Within DFT-r2SCAN, Ca$_{2}$PtAl$_{3}$ in P6$_{3}$/mmc is found to have a σ$_{abs}$/V for a small spherical nanoparticle in water at λ = 400–700 nm of 15 μm²/μm³ and a σ$_{abs}$/V for a small spherical nanoparticle in water at λ = 700–1350 nm of 4.8 μm²/μm³.
Within DFT-r2SCAN, YRhPd$_{2}$B in P4/mmm is found to have a σ$_{abs}$/V for a small spherical nanoparticle in water at λ = 400–700 nm of 14 μm²/μm³ and a σ$_{abs}$/V for a small spherical nanoparticle in water at λ = 700–1350 nm of 5.9 μm²/μm³.